monoclinic GdAl₃(BO₃)₄ in C2 by r2SCAN → energy above hull 0.0 meV/atom, cohesive energy 6.75 eV/atom, density 4.33 g/cm³
CaSn2F6 in P-1 by r2SCAN+rVV10 and r2SCAN → strongest Raman line 100 cm-1, strongest Raman line percent of area 14, strongest Raman line efficiency 58 ×10⁻⁹ per cm per sr, total Raman efficiency 410 ×10⁻⁹ per cm per sr, mean electronic permittivity 3.08
FeThBr₆ in C2/c by r2SCAN+U+rVV10 → energy above hull 51 meV/atom, density 4.90 g/cm³, formation energy with spin-orbit coupling -1.497 eV/atom
LaAg₂AlPb in I4mm, (1,1) superlattice by r2SCAN → density 8.266 g/cm³, mean distance to the nearest neighbour 2.790 Å, lattice constant a 4.567 Å, lattice constant c 11.34 Å, mean distance from Al to its 5 nearest neighbours 2.612 Å, mean distance from Pb to its 5 nearest neighbours 2.840 Å
MnZn₆Ga₂ in C2/m by r2SCAN → bulk modulus 82 GPa
Li₂SrNpBr₈ in P1̄ by r2SCAN+U → mean Bader charge (Li) 0.90 e, mean Bader charge (Sr) 1.61 e, mean Bader charge (Np) 2.18 e, mean Bader charge (Br) -0.70 e
Ca2AgCu2 in C2/c by MACE-MPA-0 (machine-learned potential) → bulk modulus 41 GPa
AgAlCl4 in Cmmm by HSE06 → calculated least direct gap 3.66 eV
Ba2Sb2O2Se3 in C2/m by r2SCAN+rVV10 → energy above hull 0.0 meV/atom, cohesive energy 4.36 eV/atom, density 5.66 g/cm³, formation energy with spin-orbit coupling -1.705 eV/atom
Rb2Bi(ClO4)5 in P-1 by r2SCAN → field gradient Vzz (Bi) -22.1 ×10²¹ V/m², field gradient's asymmetry (Bi) 0.86, quadrupole coupling size (Bi) 225 MHz, highest NQR line (Bi) 35.2 MHz
AuSnSb₂ in Cmmm, external pressure of 1 GPa by PBEsol → lowest optical phonon at the zone centre (negative if imaginary) 61.53 cm⁻¹
InAlO3 in R-3 by r2SCAN → volume 10.5 Å³/atom
BeAl₉BO₁₆ in R3m, temperature: 300, grain: 20 by HSE06 → mean lattice thermal conductivity with one isotope of each element at 300 K by the Boltzmann equation in HSE06 19.58 W/(m K), share of the heat-carrying phonons' scattering that is by four-phonon collisions at 300 K by the Boltzmann equation in HSE06 1.8 %, free path beyond which half of the heat is carried at 300 K by the Boltzmann equation in HSE06 78.5 nm
CaAc₂PtO₆ in P2₁/c by r2SCAN → electrons per atom (filled shells, Pt 5d) 7.6, band centre from the valence band top (filled shells, Pt 5d) -3.48 eV, electrons per atom (filled shells, Ac 6d) 1.1, band centre from the valence band top (filled shells, Ac 6d) -3.07 eV, electrons per atom (filled shells, Ac 5f) 0.4, band centre from the valence band top (filled shells, Ac 5f) -2.70 eV
CoGa(BO₃)₂ in R3̄, evaluated at temperature T = 300 K by r2SCAN+U → cubic forces at classical thermal displacements percent of harmonic 12, four phonon percent of heat carrying phonons scattering 2, tunnelling percent of conductivity 1
crystalline Hf3NbC4 on amorphous HfO2 by r2SCAN (remark: a learned potential made the glass; this method failed its lab check) → effective work function 4.120 eV
MnTe6O13 in R-3, at 300 K by r2SCAN+U → frequency below which heat is carried (50%) 32 cm-1, frequency below which heat is carried (90%) 166 cm-1
VMo₂CrO₆ in R3, external pressure of 8 GPa by LDA → density of states within about 0.2 eV of the Fermi level 0.425 states/eV per atom
In₂Ga₃As₃Sb₂ in R3m, uniaxial strain ε = +0.75% along [0001] by r2SCAN → mean transverse strain -0.160 %
NaScRuH₆ in F4̄3m by PET-OMAD-S (machine-learned potential) → shear modulus (Hill average) 37.29 GPa, Young's modulus (Hill average) 95.36 GPa, elastic constant C11 118.8 GPa, elastic constant C12 48.34 GPa, elastic constant C44 38.73 GPa, Poisson's ratio (Hill average) 0.279
GdBiCu₂O₂Se₂ in P4mm by r2SCAN shifted to the HSE06 gap → refractive index at long wavelengths 2.98, electronic permittivity 8.89, refractive index at 589 nm 3.32, birefringence at long wavelengths 0.097, birefringence at 589 nm 0.064, onset of direct absorption at 1 per μm 1.37 eV
CaScNi₂Ge₂ in P3̄m1 by r2SCAN → unscreened plasma energy of free electrons 3.92 eV, least unscreened plasma energy over polarisations 2.46 eV, lowest plasmon 15.19 eV, sunlight absorbed by an opaque piece 51 %, daylight through a 10 nm film 32 %, width of hyperbolic range 0.58 eV
tetragonal MgH₂(101) with a fcc Au(111) overlayer by r2SCAN+rVV10 (remark: this method failed a lab check: work of separation) → work of separation 1.17 J/m²
MgAs₂ in I4₁22 by r2SCAN → volume 24.2 Å³/atom